{"formula": "Ni2ZnAl", "sg": "#123", "xc": "DFT-r2SCAN", "electron–phonon coupling constant λ": 0.27, "partial λ of the lowest three phonon branches relative to λ_tot [%]": 52, "superconducting critical temperature Tc [K]": 0.00, "Tc (anisotropic) [K]": 0.00, "electronic specific heat coefficient γ including electron-phonon enhancement [mJ/(K² mol of formula units)]": 5.8, "spin-summed density of states at the Fermi energy [per eV per atom]": 0.49}
{"formula": "kermesite (Sb2OS2)", "case": "hole carriers", "xc": "r2SCAN + SOC", "absolute Seebeck coefficient S(T = 900 K) at doping level N = 1e+18 cm⁻³ [μV K⁻¹]": 680, "absolute Seebeck coefficient S(T = 900 K) at doping level N = 1e+19 cm⁻³ [μV K⁻¹]": 486, "absolute Seebeck coefficient S(T = 900 K) at doping level N = 1e+20 cm⁻³ [μV K⁻¹]": 289, "absolute Seebeck coefficient S(T = 900 K) at doping level N = 1e+21 cm⁻³ [μV K⁻¹]": 110}
{"formula": "LaPd3 (110)/TaIrTe4 (001)", "xc": "r2SCAN+rVV10", "work of separation [J m-2]": 1.46, "closest atomic contact across the interface [Å]": 2.52, "ΔΦ (LaPd3 relative to TaIrTe4) [eV]": -0.29}
{"formula": "ordered Hf0.75Zr0.25S2", "sg": "#166", "case": "hole carriers", "xc": "HSE06 + SOC", "absolute Seebeck coefficient S(T = 300 K) at doping level N = 1e+18 cm⁻³ [μV K⁻¹]": 615, "absolute Seebeck coefficient S(T = 300 K) at doping level N = 1e+19 cm⁻³ [μV K⁻¹]": 416, "absolute Seebeck coefficient S(T = 300 K) at doping level N = 1e+20 cm⁻³ [μV K⁻¹]": 218, "absolute Seebeck coefficient S(T = 300 K) at doping level N = 1e+21 cm⁻³ [μV K⁻¹]": 55}
{"formula": "Ac3MoO6Cl3", "sg": "#176", "xc": "DFT-r2SCAN", "Vzz(Ac) [×10²¹ V/m²]": -8.64, "ηQ(Ac)": 0.66, "Vzz(Mo) [×10²¹ V/m²]": -18.6, "ηQ(Mo)": 0.00, "Mo quadrupolar coupling constant CQ (absolute value) [MHz]": 9.90, "highest nuclear quadrupole resonance frequency of molybdenum [MHz]": 2.97}
{"formula": "Hf2Zr2Ta3NbSn4", "sg": "C2", "xc": "DFT-r2SCAN", "formation energy [eV/atom]": -0.36}
{"formula": "La4Al3GaO12", "sg": "#2", "xc": "DFT-r2SCAN", "minimum optical phonon frequency ω_min at the Γ point (imaginary modes negative) [cm⁻¹]": 32.98}
{"formula": "Ca3Zn4 (010) surface", "sg": "#71", "case": "11.1 Å thick film", "xc": "DFT-HSE06", "density of states within about 0.2 eV of the Fermi energy [states/eV per atom]": 0.543}
{"formula": "V3Cr3B4", "sg": "#38", "xc": "DFT-r2SCAN", "ρ × λ (worst axis) [×10⁻¹⁶ Ω m²]": 15.5}
{"formula": "SrNi2AsP", "sg": "I4mm", "xc": "DFT-r2SCAN", "formation energy [eV/atom]": -0.80}
{"formula": "Pr2B4O8ICl", "sg": "P1", "xc": "r2SCAN+rVV10", "incompressibility [GPa]": 57}
{"formula": "YSi0.5Co0.5", "sg": "#63", "case": "disordered solid solution", "xc": "DFT-r2SCAN", "formation energy [eV/atom]": -0.47}
{"formula": "Ho6CoBi2", "sg": "P-62m", "xc": "DFT-r2SCAN", "G [GPa]": 28, "E [GPa]": 73}
{"formula": "LiNbN2", "sg": "#62", "xc": "DFT-r2SCAN", "aa component of the lattice thermal conductivity tensor at 300 K (BTE with r2SCAN force constants) [W/m-K]": 7.07, "b-axis κl at T = 300 K obtained by solving the BTE with the r²SCAN functional [W/m-K]": 13.73, "phonon thermal conductivity along the c axis at 300 K from r2SCAN Boltzmann transport calculations [W/m-K]": 5.78, "phonon mean free path at 50% cumulative lattice thermal conductivity at 300 K (BTE, r2SCAN) [nm]": 28.0, "average LTC at 300 K excluding isotope scattering, from r2SCAN Boltzmann transport calculations [W/m-K]": 8.92, "proportion of heat-carrying phonon scattering due to four-phonon interactions in an r2SCAN BTE calculation at 300 K [%]": 11.6}
{"formula": "Hf2ZrCrN4", "sg": "#47", "xc": "TM", "formation energy [eV/atom]": -1.54}
{"formula": "SrCu2Sb2", "sg": "#129", "case": "Sb-121 Mossbauer data", "xc": "DFT-r2SCAN", "average isomer shift relative to InSb [mm/s]": 0.29}
{"formula": "Zn2CrN3", "sg": "#36", "xc": "DFT-r2SCAN", "single-crystal elastic constant C44 [GPa]": 59.3, "single-crystal elastic constant C55 [GPa]": 60.1, "single-crystal elastic constant C66 [GPa]": 62.9}
{"formula": "La2PtTe", "sg": "#166", "xc": "DFT-r2SCAN", "formation energy [eV/atom]": -1.54}
{"formula": "Bi2NiMnO6", "sg": "#146", "xc": "r2SCAN+U", "average electron effective mass [m₀]": 0.70}
{"formula": "Lu2NiZn", "sg": "#225", "xc": "SOGGA", "formation energy [eV/atom]": -0.36}
{"formula": "YNbRh2Sb2", "sg": "Pmn21", "xc": "DFT-r2SCAN", "single-crystal elastic constant C11 [GPa]": 218, "single-crystal elastic constant C12 [GPa]": 87.8, "single-crystal elastic constant C13 [GPa]": 91.3, "single-crystal elastic constant C22 [GPa]": 201, "single-crystal elastic constant C23 [GPa]": 86.1, "single-crystal elastic constant C33 [GPa]": 217}
{"formula": "CaZnSi", "sg": "#62", "xc": "DFT-r2SCAN", "density of states at the Fermi level [per eV per atom]": 0.13}
{"formula": "LaH2 (111)/Ta5Si3 (110)", "xc": "r2SCAN+rVV10", "work of separation [J m-2]": 2.41, "closest atomic contact across the interface [Å]": 1.92, "ΔΦ (LaH2 relative to Ta5Si3) [eV]": -1.44}
{"formula": "CaAu3Si2", "sg": "#12", "xc": "DFT-r2SCAN", "Ca 3d contribution to N(EF) in states per eV per Ca atom": 0.28, "Au 5d contribution to N(EF) in states per eV per Au atom": 0.12, "Si 3p contribution to N(EF) in states per eV per Si atom": 0.50}
{"formula": "ScPt (110)/Ta2Ni (211)", "xc": "r2SCAN+rVV10", "work of separation [J m-2]": 3.62, "closest atomic contact across the interface [Å]": 2.48, "ΔΦ (ScPt relative to Ta2Ni) [eV]": -0.815}
{"formula": "Cu2AgAu8", "sg": "#65", "xc": "DFT-r2SCAN", "average Bader charge of Cu [e]": 0.36, "average Bader charge of Ag [e]": 0.30, "average Bader charge of Au [e]": -0.13}
{"formula": "TlTi2Te4", "sg": "#12", "xc": "DFT-HSE06", "calculated band gap [eV]": 0.00}
{"formula": "Mg2CdO3", "sg": "#9", "case": "T = 300 K", "xc": "DFT-r2SCAN", "phonon frequency below which 50% of the heat is carried [cm⁻¹]": 55, "phonon frequency below which 90% of the heat is carried [cm⁻¹]": 236}
{"formula": "ordered ZnS0.25Se0.75", "sg": "#156", "case": "under biaxial strain of -1.5% in the (0001) plane, other dimensions fixed", "xc": "r2SCAN+SOC", "ΔE vs. the undeformed cell [meV atom⁻¹]": 5.154, "mean biaxial stress (tension positive) [GPa]": -2.590}
{"formula": "Ag5Au2Ge", "sg": "#55", "xc": "DFT-r2SCAN", "mean imaginary dielectric constant ε₂ due to interband transitions at wavelengths of 800 to 2500 nm": 49}
{"formula": "rutile-type IrO2", "xc": "DFT-r2SCAN", "CIELAB lightness L*": 45, "CIELAB a*": 15, "b*": -3, "C*ab": 15}
{"formula": "NbMoC", "sg": "#43", "xc": "DFT-r2SCAN", "CIELAB lightness L*": 78, "CIELAB a*": 1, "b*": 1, "C*ab": 1}